With DFT-r2SCAN, we obtain for La2CuZn (space group P4/mmm) a Cu NQCC (absolute value) of 2.18 MHz, a highest ν_NQR(Cu) of 1.09 MHz, a V_zz at the Zn nucleus of -0.14 ×10²¹ V/m², an asymmetry parameter of the electric field gradient at Zn of 0.00, a Zn NQCC (absolute value) of 0.400 MHz and a highest ν_NQR(Zn) of 0.120 MHz.

With DFT-r2SCAN, we obtain for CaMgIn4S8 (space group R3m, #160) (at 300 kelvin) a phonon thermal conductivity in the a direction inside one 100 nm grain of 1.3 W/m-K, a κ_L along b in a single 100 nm grain of 1.3 W/m-K and a single-grain lattice thermal conductivity κ_l (c axis, 100 nm grain) of 1.2 W/m-K.

With DFT-r2SCAN, we obtain for CeCoAl (20-1) (space group C2/m, #12) (top layer Ce, then Al) an out-of-plane displacement of outer cerium atoms (positive away from the slab centre) of -0.03 Å.

Calculations on Al5P3As2 (space group Cm) with PET-OMat-S (machine-learned potential) yield a mean atomic volume of 22 A^3/atom.